DFT results

Within TASK, MgTe [P4_2/mnm] is found to have a computed Eg (direct) of 4.756 eV. Experimentally, MgTe (zincblende, F-43m) has a band gap of 3.4 eV (direct, low temperature).